Computed values

compound & symmetry & system & theory & result \\
\hline
Ba2CuAgN & #11 & - & r²SCAN+rVV10 & N 2p PDOS per atom integrated over occupied states 4.6; centre of gravity of the occupied N 2p states with respect to the Fermi energy -2.42 eV \\
Zr6SiGe5 & C2 & - & r²SCAN & cell volume per atom 18.5 Å^3/atom \\
Sr3V5O12 & Ia-3d & - & Meep, on r²SCAN+U with the gap of HSE06 & wire grid polarizer contrast ratio at 365 nm 6.6 dB; pass-axis transmittance of the wire grid at 365 nm 74 % \\
Mg2NiAg3 & R-3m & on the lattice of Mg2NiCu3 & PBEsol & min. optical phonon freq. at Γ (imag. as negative) -100.3 cm⁻¹ \\